Computed values

formula	symmetry	theory	result
CaYSe<sub>2</sub>	P4/mmm	AM05	conventional cell volume 96.06 Å³; number of formula units Z 1
Ga<sub>3</sub>P<sub>2</sub>As	Imm2	GFN1-xTB (tight binding)	conventional cell volume 275.1 Å³; number of atoms in the cell 12
Ga<sub>4</sub>N<sub>3</sub>P	P-6m2	GFN1-xTB (tight binding)	cell volume V 151.1 Å³; number of formula units Z 1; volume per atom 18.89 Å³
RbAuTe	Pmma	DFT-r2SCAN	conventional cell volume 222.4 Å³; number of atoms in the cell 6; volume per atom 37.06 Å³
FrAu2CuSe2	C2/m	DFT-r2SCAN	cell volume 388.9 Å³; number of atoms in the cell 12
ScVMoO<sub>7</sub>	P-1	r2SCAN+rVV10	volume of the conventional unit cell (Z = 2) 295.0 Å³
PdAlIrSiTe<sub>2</sub>	P2<sub>1</sub>/c	r2SCAN+rVV10	cell volume V (Z = 4) 478.6 Å³
HoPtCuSi<sub>2</sub>	P4/nmm	DFT-PBEsol	volume of the unit cell (Z = 2) 161.2 Å³
RhSnSbO<sub>6</sub>	P4<sub>2</sub>nm	DFT-r2SCAN	unit cell volume 206.5 Å³; number of formula units Z 2
Cd<sub>3</sub>SeTe<sub>2</sub>	P6<sub>3</sub>mc	PET-MAD-S 1.6 (machine-learned potential)	conventional cell volume 397.1 Å³; number of atoms in the cell 12
FeCoHfSi2	Pbcm	DFT-PBE	unit cell volume (20 atoms) 260.6 Å³
K<sub>2</sub>TlUBr<sub>8</sub>	P2/m	r2SCAN+U	unit-cell volume 471.7 Å³; number of atoms in the cell 12; volume per atom 39.31 Å³